Simulation summary

[r²SCAN] Ag1 Au5 (P4/mmm): unit cell volume = 104.9 Å³, number of atoms in the cell = 6
[r2SCAN+U] Mn1 O4 Ti1 (P2/c): unit cell volume = 116.5 Å³, number of formula units Z = 2, volume per atom = 9.710 Å³
[PBE+D3(BJ)] Te (P4/mmm): unit cell volume (1 atom) = 31.33 Å³
[r²SCAN] Cs2 Cu3 F12 Ir1 (R-3m): unit cell volume (hexagonal axes, Z = 3) = 870.5 Å³